r2SCAN+rVV10 gives Bi2HgSe4 in C2/m a cell volume of 426.2 Å³ and a number of formula units Z of 2. SCAN0 gives the cesium nitride CsN$_3$ in R$\bar{3}$m, rhombohedral a cell volume (hexagonal axes) of 327.0 Å³ and a number of atoms in the cell of 12. r2SCAN+D3(BJ) gives fcc Cu a cell volume of 45.21 Å³ and a number of atoms in the cell of 4. HSE06 predicts that NaBaTaTcO6 in F-43m has a cell volume of 505.2 Å³ and a number of atoms in the cell of 40. MACE-MPA-0 (machine-learned potential) predicts that the palladium gold indium antimonide PdAu$_5$InSb in Amm2, orthorhombic has a cell volume (Z = 2) of 304.1 Å³. SOGGA predicts that the rubidium strontium chromium oxide Rb$_2$SrCr$_2$O$_8$ in R$\bar{3}$m, rhombohedral has a cell volume (hexagonal axes, Z = 3) of 609.8 Å³. PET-OMat-S (machine-learned potential) gives the niobium nitride NbN in P6$_3$mc, hexagonal a cell volume (Z = 2) of 53.73 Å³ and a volume per atom of 13.43 Å³. LDA predicts that rock-salt LaAs has a cell volume of 223.2 Å³ and a number of atoms in the cell of 8. r2SCAN gives Zn$_2$Se$_3$O in Pn$\bar{3}$m, cubic a cell volume of 220.0 Å³, a number of atoms in the cell of 12 and a volume per atom of 18.34 Å³. MACE-MPA-0 (machine-learned potential) predicts that intermetallic AgAl in R$\bar{3}$m, rhombohedral has a cell volume (hexagonal axes, Z = 3) of 101.1 Å³ and a volume per atom of 16.85 Å³. r2SCAN+rVV10 gives the sodium rubidium thallium chloride NaRb$_2$TlCl$_6$ in R$\bar{3}$, rhombohedral a cell volume (hexagonal axes, Z = 3) of 852.7 Å³. WC predicts that NaSrSb in F-43m has a cell volume (Z = 4) of 433.4 Å³. PET-MAD-S 1.6+D3(BJ) (machine-learned potential) predicts that hexagonal ZnS has a cell volume of 77.20 Å³ and a number of atoms in the cell of 4. MACE-MPA-0 (machine-learned potential) gives Mn3NiSe6 in R-3 a cell volume (hexagonal axes) of 593.0 Å³, a number of atoms in the cell of 30 and a volume per atom of 19.77 Å³. optPBE-vdW gives Sn$_2$SiGe$_3$ in P3m1, trigonal a cell volume of 165.2 Å³, a number of atoms in the cell of 6 and a volume per atom of 27.53 Å³. optB88-vdW gives intermetallic AgIn$_3$ in I4/mmm, tetragonal a cell volume of 197.5 Å³ and a number of formula units Z of 2.